DFT results

Within r2SCAN, Fe3Ge4Ni (space group R3) is found to have a formation energy of 0.1 eV/atom.
Within RPA@r2SCAN, LiVPtZn (space group F-43m) is found to have a formation energy of -0.4 eV/atom.
BiSSbTe2 (space group P2/m) was studied in LDA, where its formation energy equals -0.3 eV/atom.
K2PtPu3O12 (space group P1) was studied in r2SCAN, where its formation energy equals -2.2 eV/atom.
Within r2SCAN, V4SiC3 (space group P63/mmc) is found to have a formation energy of -0.6 eV/atom.
Within r2SCAN, Al2CuLa2 (space group C2/m) is found to have a formation energy of -0.4 eV/atom.
Within MACE-MPA-0 (machine-learned potential), C3NTi2V2 (space group R-3m) is found to have a formation energy of -0.9 eV/atom.
Within r2SCAN+U, Cu2F6Ga (space group Pnnm) is found to have a formation energy of -2.2 eV/atom.
NbNi12Al3 (space group P4/mmm) was studied in r2SCAN, where its formation energy equals -0.4 eV/atom.
P3Ta2 (space group P-6m2) was studied in LAK, where its formation energy equals -0.7 eV/atom.
C2Ge3Sn3 (space group Pmm2) was studied in PBEsol, where its formation energy equals 0.4 eV/atom.
Ba6Li2Zn (space group Fmmm) was studied in LDA, where its formation energy equals 0.0 eV/atom.
Fr2NaScCl6 (space group Fm-3m) was studied in r2SCAN+rVV10, where its formation energy equals -2.5 eV/atom.
As2In5Sb3 (space group Imm2) was studied in AM05 (remark: doubtful: it includes the strain energy of another functional's geometry), where its formation energy equals -0.1 eV/atom.
Within r2SCAN, Ba8Pd5Pt (space group I-4) is found to have a formation energy of -0.6 eV/atom.
C14H12ClNO3 (space group P-1) was studied in r2SCAN+rVV10, where its formation energy equals -0.2 eV/atom.